Experiment gives LiInS2 (Pna21) a density of 3.52 g/cm³ (single crystal, as-grown, yellowish).
Q: What does GGA-PBE give for chalcopyrite LiInS2 (I-42d)?
A: The crystallographic density Dx is 3.30 g cm⁻³ and the E_coh per atom is 3.46 eV atom⁻¹.

Task: estimate the r²SCAN result for Pt3Yb2 (R-3m).
Answer: crystallographic density Dx 15.16 g cm⁻³, formation energy with respect to competing phases 179 meV/atom, E_coh per atom 5.19 eV atom⁻¹ and density of states at the Fermi level 1.36 per eV per atom

Task: estimate the r²SCAN result for CsN2ReS (Pbcm).
Answer: crystallographic density Dx 4.85 g cm⁻³ and E_coh per atom 4.65 eV atom⁻¹

Task: estimate the r²SCAN result for VCoGe (Pnma).
Answer: crystallographic density Dx 7.81 g cm⁻³ and E_coh per atom 4.70 eV atom⁻¹